Computed values

We ran r²SCAN on the (20-1) surface of Ba2Ta6O15(TeO3)2 [C2/m] (ending in half a plane of O over 3 O) and found that its occupied surface-state level above the bulk VBM is 0.19 eV and its scalar surface stress ½ Tr f (positive if tensile) is 1.5 N/m.

When a (100) slab of tin(IV) sulfide [Fd-3m] (outermost layer SnS2, subsurface SnS2) is calculated with r²SCAN, the occupied surface-state level above the bulk VBM is 0.56 eV and the scalar surface stress ½ Tr f (positive if tensile) is 0.7 N/m.

When a (21-30) slab of hexagonal lanthanum(III) bromide (outermost layer 2 Br, subsurface Br and La) is calculated with r²SCAN+rVV10, the occupied surface-state level above the bulk VBM is 0.14 eV and the scalar surface stress ½ Tr f (positive if tensile) is 0.6 N/m.

When a (10-10) slab of gaspéite (nickel(II) carbonate) (outermost layer O, subsurface NiCO) is calculated with r²SCAN+U, the occupied surface-state level above the bulk VBM is 0.43 eV, the unoccupied surface-state position below the conduction band edge is 0.85 eV and the scalar surface stress ½ Tr f (positive if tensile) is 0.1 N/m.

We ran r²SCAN+U on a (11-1) slab of tavorite iron(III) sulfate fluoride [C2/c] (outermost layer O, subsurface S, O and 2 O) and found that its occupied surface-state level above the bulk VBM is 0.86 eV and its scalar surface stress ½ Tr f (positive if tensile) is 0.7 N/m.

We ran r²SCAN on a (010) slab of lanthanum trifluoride [Pmmn] (outermost layer a half-occupied layer of F, subsurface LaF) and found that its occupied surface-state level above the bulk VBM is 0.56 eV and its scalar surface stress ½ Tr f (positive if tensile) is 1.2 N/m.

When a (100) slab of potassium perbromate [Pnma] (outermost layer O (out of 3 O), subsurface Br, 2 O (out of 3 O), K, O, O, K and 3 O) is calculated with r²SCAN, the occupied surface-state level above the bulk VBM is 0.61 eV and the scalar surface stress ½ Tr f (positive if tensile) is 0.2 N/m.

When the (111) surface of Ba2LaNbO6 [C2/m] (ending in O over O and O) is calculated with r²SCAN, the occupied surface-state level above the bulk VBM is 0.13 eV and the scalar surface stress ½ Tr f (positive if tensile) is 0.2 N/m.